Calculated properties

## Tl2ZrO3 in P2_1/m
G0W0@r2SCAN results
quasi-particle gap from single-shot GW: 2.52 eV

## CaSO4 in P6222
G0W0@r2SCAN results
quasi-particle gap from single-shot GW: 9.39 eV